Computed values

the RPA on the rivals' mixture (on r2SCAN's orbitals) gives the scandium aluminum nitride ScAl2N3 (Cmc21) a RPA energy with respect to decomposition products of 141 meV/atom.